DFT results

formula & method & remark & result \\
\hline
CrSBr(001) (Pmmn) on top of GaAs(110) (F-43m) & r²SCAN+rVV10 & - & separation work 0.162 J m⁻²; shortest distance across the interface 3.67 Å; interface dipole Δ 0.200 eV \\
P6222 NbGe2(10-11) on Pca21 ZrO2(100) & r²SCAN+rVV10 & this method failed a lab check: work of separation & separation work 1.18 J m⁻² \\